PET-OMAD-S (machine-learned potential) predicts that cubic PdAgZn$_2$ in Fm-3m has a volume of the unit cell of 229.1 Å³ and a number of formula units Z of 4.
DFT (PBEsol) predicts that Cu4Zn3 in I4/mmm has a volume of the unit cell of 172.2 Å³, a number of atoms in the cell of 14 and a volume per atom of 12.30 Å³.
HSE06 hybrid DFT predicts that alpha-Mg$_2$C$_3$ has a unit cell volume (10 atoms) of 125.4 Å³.
r2SCAN meta-GGA predicts that tetragonal NiCu$_3$Zn$_2$ in P4/mmm has a volume of the unit cell (6 atoms) of 70.98 Å³.
DFT-LDA predicts that orthorhombic LiHTe in Pmc2$_1$ has a volume of the conventional unit cell (Z = 4) of 253.3 Å³ and a volume per atom of 21.11 Å³.
revPBE+D3(BJ) predicts that tetragonal BeSe in P4$_2$/mnm has a volume of the unit cell (Z = 4) of 137.2 Å³.
HSE06 hybrid DFT gives monoclinic BeZn$_2$Ge$_3$As$_6$ in C2 a volume of the conventional unit cell (24 atoms) of 519.9 Å³ and a volume per atom of 21.66 Å³.
r2SCAN meta-GGA gives monoclinic CaHf$_2$O$_5$ in P2$_1$/c a volume of the conventional unit cell of 353.9 Å³, a number of formula units Z of 4 and a volume per atom of 11.06 Å³.